Simulation summary

Task: estimate the r2SCAN+rVV10 result for Cu2MnTe3 (P21/m).
Answer: net magnetization 0.6 μ_B/atom

Q: What does r2SCAN give for O$_8$TiV$_3$ (Pm) (+3.6% shear strain between [100] and [010])?
A: The net magnetization is 0.2 μ_B/atom.